DFT results

r2SCAN meta-GGA predicts that Sc3Hf2Zr3 in Immm has a color coordinate L* of 78, a CIELAB a* of 5, a color parameter b* of 6 and a CIELAB chroma C* of 8. r2SCAN meta-GGA predicts that La6CoPdPt2 in R3 has a color coordinate L* of 78, a CIELAB a* of 1, a color parameter b* of 2 and a CIELAB chroma C* of 2.